DFT results

PET-MAD-S 1.6 (machine-learned potential) gives LaCu4In2 (I4/mmm) a unit-cell volume of 247.2 Å³ and a number of atoms in the cell of 14.
PBEsol predicts that ZrN (P63/mmc) has a volume of the unit cell (Z = 2) of 46.89 Å³.
r²SCAN gives ZnH(OH) (No. 198) a cell volume V (16 atoms) of 149.1 Å³.
r2SCAN+rVV10 gives Sb2AsSe2 (C2/m) a cell volume (20 atoms) of 532.0 Å³ and a volume per atom of 26.60 Å³.
r²SCAN gives strontium manganese oxide (SrMn7O12) (No. 204) a cell volume V (Z = 2) of 404.4 Å³.
r2SCAN+U predicts that bismuth manganese titanium oxide (Bi2MnTiO6) (No. 4) has a cell volume (20 atoms) of 267.6 Å³.
PET-OMat-S (machine-learned potential) gives ZrSi2C3 (No. 44) a cell volume of 147.4 Å³, a number of formula units Z of 2 and a volume per atom of 12.29 Å³.
PET-OMAD-S (machine-learned potential) predicts that intermetallic AgZr2Al (No. 123) has a unit cell volume (4 atoms) of 75.36 Å³ and a volume per atom of 18.84 Å³.